According to DFT-PBEsol, Al4As3Bi [P-43m, No. 215] has a conventional cell volume of 199.1 Å³ and a number of atoms in the cell of 8.
According to vdW-DF3-opt2, HfZr2MoN4 [P-6m2, No. 187] has a conventional cell volume of 90.43 Å³ and a number of formula units Z of 1.
According to PBEsol+D3(BJ), CaCu4In [F-43m, No. 216] has a conventional cell volume (Z = 4) of 347.0 Å³ and a volume per atom of 14.46 Å³.
According to DFT-PBEsol, WPdNi4 [F-43m, No. 216] has a conventional cell volume (24 atoms) of 279.8 Å³.
At the DFT (LDA) level, NbP [Pnma, No. 62] shows a conventional cell volume of 125.5 Å³, a number of atoms in the cell of 8 and a volume per atom of 15.68 Å³.
According to DFT (LDA), B19 VPt has a conventional cell volume of 53.93 Å³ and a number of formula units Z of 2.
According to PET-OMAD-S (machine-learned potential), LaY4 [I4/m] has a conventional cell volume of 316.8 Å³ and a number of atoms in the cell of 10.
According to r²SCAN+rVV10, Hg3SiS2F6 [P-3m1, No. 164] has a conventional cell volume of 203.5 Å³ and a number of formula units Z of 1.
At the r²SCAN+rVV10 level, tetragonal KHF2 shows a conventional cell volume (16 atoms) of 206.2 Å³ and a volume per atom of 12.89 Å³.
According to r²SCAN+rVV10, Ba3In2P4 [C2/c] has a conventional cell volume (Z = 4) of 1077 Å³.
At the r²SCAN+rVV10 level, Ba6Ag2Zn [Fmmm, No. 69] shows a conventional cell volume (36 atoms) of 1529 Å³ and a volume per atom of 42.46 Å³.
According to DFT-PBE, SnSiGe2 [R3m] has a conventional cell volume (hexagonal axes) of 310.0 Å³ and a number of formula units Z of 3.
According to DFT-PBEsol, Ti2V6C4As3P [Cm] has a conventional cell volume of 373.1 Å³ and a number of atoms in the cell of 32.
At the r²SCAN+U level, Pu(HSO4)2(SO4) [P-1, No. 2] shows a conventional cell volume of 429.5 Å³ and a number of atoms in the cell of 36.
According to DFT-PBE, InAlSb2 [R3m, No. 160] has a conventional cell volume (hexagonal axes, 12 atoms) of 398.6 Å³.
According to DFT (r2SCAN), ScZnIn2 [Cmcm, No. 63] has a conventional cell volume of 327.4 Å³ and a number of formula units Z of 4.
According to DFT (r2SCAN), Sc2SnSb [Cmcm, No. 63] has a conventional cell volume (16 atoms) of 394.7 Å³.
At the DFT-PBEsol level, TiOsCoGa [F-43m, No. 216] shows a conventional cell volume of 208.7 Å³ and a number of formula units Z of 4.
At the PET-OMat-S (machine-learned potential) level, TiNbNi2Zn2 [P-3m1, No. 164] shows a conventional cell volume of 82.73 Å³, a number of atoms in the cell of 6 and a volume per atom of 13.79 Å³.
At the MACE-MPA-0 (machine-learned potential) level, Rb2Li2ThO4 [C2/m] shows a conventional cell volume (Z = 2) of 301.2 Å³ and a volume per atom of 16.74 Å³.
According to PET-OMat-S (machine-learned potential), Cu5Pd [P4/mmm, No. 123] has a conventional cell volume of 74.64 Å³ and a number of atoms in the cell of 6.
At the SCAN level, ZrInAl2 [I-4m2, No. 119] shows a conventional cell volume of 150.2 Å³ and a number of formula units Z of 2.
According to DFT-PBEsol, CsKCa2Sb2 [P4mm, No. 99] has a conventional cell volume of 239.8 Å³ and a number of formula units Z of 1.
At the MACE-MPA-0 (machine-learned potential) level, In2GaP3 [I-4m2, No. 119] shows a conventional cell volume of 296.7 Å³ and a number of formula units Z of 2.
At the PBE+U level, murdochite-type Ni6MnO8 shows a conventional cell volume (60 atoms) of 593.4 Å³.
At the hybrid DFT (HSE06) level, Ba2N2H [C2/c, No. 15] shows a conventional cell volume (Z = 4) of 416.1 Å³.
At the DFT (r2SCAN) level, CaZr2C2O [P4/nmm, No. 129] shows a conventional cell volume (12 atoms) of 160.0 Å³ and a volume per atom of 13.33 Å³.
At the DFT (LDA) level, RbYTe2 [P63/mmc, No. 194] shows a conventional cell volume of 275.2 Å³, a number of atoms in the cell of 8 and a volume per atom of 34.40 Å³.
At the r²SCAN+D4 level, Cd3Hg3SeS2Te3 [Cm, No. 8] shows a conventional cell volume of 735.7 Å³ and a number of formula units Z of 2.
According to DFT-PBEsol, Fe3CoB2 [Fmm2, No. 42] has a conventional cell volume (24 atoms) of 205.3 Å³ and a volume per atom of 8.556 Å³.
At the r²SCAN+rVV10 level, YAlAs2 [Pmn21, No. 31] shows a conventional cell volume (Z = 4) of 386.1 Å³.
At the DFT (r2SCAN) level, CaSc2Zn9 [C2/m, No. 12] shows a conventional cell volume of 401.8 Å³ and a number of formula units Z of 2.